Simulation summary

Pd5Ni (P4/mmm)
functional: EAM (force field)
volume of the conventional unit cell: 85.32 Å³
number of formula units Z: 1

In4GeSb2Te (I-42m)
functional: HSE06
cell volume: 543.9 Å³
number of formula units Z: 2
volume per atom: 33.99 Å³

Mg2HgZn2O5 (R3m)
functional: BEEF-vdW
cell volume V (hexagonal axes): 405.0 Å³
number of formula units Z: 3

iron metagermanate (FeGeO3) (C2/c)
functional: PET-OMat-S (machine-learned potential)
remark: doubtful: it relaxed to a cell whose proportions differ from the given one's by over 8%
cell volume V (Z = 8): 476.8 Å³
volume per atom: 11.92 Å³

Ba3HfTi2N6 (P4/nmm)
functional: r2SCAN
unit cell volume: 399.1 Å³
number of atoms in the cell: 24

Sc3Ru2Ga (P4/mmm)
functional: HSE12s
cell volume V: 102.9 Å³
number of atoms in the cell: 6
volume per atom: 17.14 Å³

SnGe2SiO8 (Pmmm)
functional: rigid-ion Morse (force field)
cell volume: 116.9 Å³
number of atoms in the cell: 12

hcp gallium
functional: WC
volume of the conventional unit cell: 36.18 Å³
number of atoms in the cell: 2

In2SnSiO7 (Cm)
functional: SevenNet-l3i5 (machine-learned potential)
cell volume V: 304.5 Å³
number of atoms in the cell: 22
volume per atom: 13.84 Å³

TiMoN2 (P-6m2)
functional: PET-OMat-S (machine-learned potential)
unit cell volume (Z = 1): 39.70 Å³

smithsonite (ZnCO3) (R-3c)
functional: PBE
cell volume (hexagonal axes, Z = 6): 292.7 Å³
volume per atom: 9.758 Å³

Na2Li3TlI6 (C2/m)
functional: r2SCAN+rVV10
unit cell volume: 751.9 Å³
number of atoms in the cell: 24

HfMn2P2 (I4/mmm)
functional: r2SCAN
cell volume (Z = 2): 128.9 Å³
volume per atom: 12.89 Å³

Heusler ScPd2Sn
functional: PET-OMAD-S (machine-learned potential)
unit cell volume: 273.3 Å³
number of atoms in the cell: 16

CdZn5S5Se (P3m1)
functional: PBEsol
unit cell volume: 247.0 Å³
number of atoms in the cell: 12
volume per atom: 20.58 Å³

Cd4SSe2Te (Pmm2)
functional: PW91
cell volume (8 atoms): 244.8 Å³